Simulation summary

Crystal  Symmetry  Functional  Remark  Result
VPtS4  P2/m, monoclinic  RPBE  another spin order may be lower  net magnetic moment 1.08 μB/formula unit
In2PbP2  P63/mmc, hexagonal  DFT-r2SCAN  -  magnetic moment 0.00 μB per formula unit
CuZn2Ti2F14  P21, monoclinic  r²SCAN+U  -  total spin moment 0.00 μB/formula unit
MgMnF4  Cmmm, orthorhombic  r²SCAN+U  -  total spin moment 5.00 μB/formula unit
YCu4In  F-43m, cubic  DFT-r2SCAN  -  total spin moment per formula unit 0.00 μB
U2TaS6  P21/c, monoclinic  DFT-r2SCAN  -  net moment per formula unit 0.00 μB
CoPdPt3Ni4  Fmm2, orthorhombic  DFT-HSE06  another spin order may be lower  net moment 7.27 μB/formula unit
BaN  C2/m, monoclinic  DFT-r2SCAN  the magnetic order is undecided  total magnetic moment 0.25 μB/formula unit